When the lutetium copper telluride LuCuTe2 (P2_1/m) is calculated with r2SCAN+rVV10, the cell volume is 211.4 Å³ and the number of atoms in the cell is 8.

When bcc Tl is calculated with r²SCAN, the volume of the conventional unit cell is 60.18 Å³ and the number of atoms in the cell is 2.

We ran r²SCAN on the titanium palladium silicide TiPdSi (P-6m2) and found that its volume of the unit cell is 43.92 Å³, its number of atoms in the cell is 3 and its volume per atom is 14.64 Å³.

When the magnesium copper phosphide MgCuP (F-43m) is calculated with GGA-PBEsol, the unit cell volume is 192.1 Å³ and the number of atoms in the cell is 12.

When rock salt AsSc (Fm-3m) is calculated with PET-MAD-S 1.6 (machine-learned potential), the unit cell volume (8 atoms) is 165.0 Å³.

When LaAu10Zn2 intermetallic (Fmmm) is calculated with r²SCAN, the unit cell volume (Z = 4) is 969.3 Å³.

We ran HSE on the strontium silver gallium germanide SrAg2GaGe (I4mm) and found that its volume of the unit cell (10 atoms) is 219.8 Å³ and its volume per atom is 21.98 Å³.

When TaMo2 intermetallic (Cmmm) is calculated with PET-OMAD-S (machine-learned potential), the unit cell volume is 191.8 Å³, the number of atoms in the cell is 12 and the volume per atom is 15.98 Å³.